First-principles data

Calculations on cubic SrVO3 in No. 221 with r²SCAN yield a bulk modulus of 198 GPa.

With GGA-PBEsol, we obtain for ScZrLiZn in P4mm a bulk modulus of 56 GPa.

Calculations on tetragonal Nb2CuAl in No. 139 with GGA-PBEsol yield a bulk modulus of 166 GPa.

With MS2, we obtain for columbium a bulk modulus of 180 GPa. Experiment gives it a bulk modulus of 171.8 GPa (bcc, 298 K, derived from single-crystal elastic constants).

Calculations on trigonal samarium oxysulfide in No. 164 with r²SCAN yield a bulk modulus of 122 GPa.

With r²SCAN, we obtain for triclinic Sr2LaAgHf2Zr2O12 in No. 1 a bulk modulus of 166 GPa.

Calculations on InGeSn4Te6 in C2/m with PET-OMat-S (machine-learned potential) yield a bulk modulus of 38 GPa.

Calculations on monoclinic BaTmFe4O7 in No. 4 with r²SCAN+U yield a bulk modulus of 121 GPa.

With r²SCAN+rVV10, we obtain for NH4SmHP3O10 in P-1 a bulk modulus of 48 GPa.

With r²SCAN, we obtain for double perovskite strontium yttrium tantalate a bulk modulus of 150 GPa.

Calculations on rhombohedral gadolinium chromium borate in No. 155 with r²SCAN+U yield a bulk modulus of 192 GPa.

Calculations on monoclinic Ag2ZnSi2 in No. 12 with r²SCAN yield a bulk modulus of 84 GPa.

Calculations on cubic FeCo7 in No. 229 with r²SCAN yield a bulk modulus of 208 GPa.

With PBE+D3, we obtain for strontianite (strontium carbonate) a bulk modulus of 61 GPa. Experiment gives SrCO3 (Pnma) a bulk modulus of 59 GPa (strontianite (aragonite type), single crystal, 298 K, adiabatic, aggregate from single-crystal stiffnesses, Brillouin spectroscopy).

Calculations on orthorhombic Ca4AuInN2 in No. 38 with r²SCAN yield a bulk modulus of 54 GPa.

Calculations on hexagonal Ba2LaAu6 in No. 191 with r²SCAN yield a bulk modulus of 60 GPa.

Calculations on cubic Y3InN in No. 221 with GGA-PBEsol yield a bulk modulus of 94 GPa.

Calculations on Li3Hg2In3Se3S5 in P1 with r²SCAN yield a bulk modulus of 41 GPa.

Calculations on MnRu2Zn in Fm-3m with r²SCAN (remark: not the ground state; doubtful) yield a bulk modulus of 195 GPa.

With r²SCAN, we obtain for orthorhombic LaPd2Ga5 in No. 71 a bulk modulus of 97 GPa.

Calculations on BaAg2SiSTe3 in Cm with MACE-MPA-0 (machine-learned potential) yield a bulk modulus of 30 GPa.

Calculations on cubic Cd3ZnSe4 in No. 215 with r²SCAN+rVV10 yield a bulk modulus of 57 GPa.

With r²SCAN+rVV10, we obtain for Ca3Ga2Si3O12 garnet a bulk modulus of 168 GPa.

Calculations on tetragonal ZrCrAl5 in No. 123 with r²SCAN yield a bulk modulus of 99 GPa.